Laboratory data

composition & method & Sommerfeld coefficient [mJ/(mol K²)] \\
\hline
YCo3B2 & experiment & 13.92 \\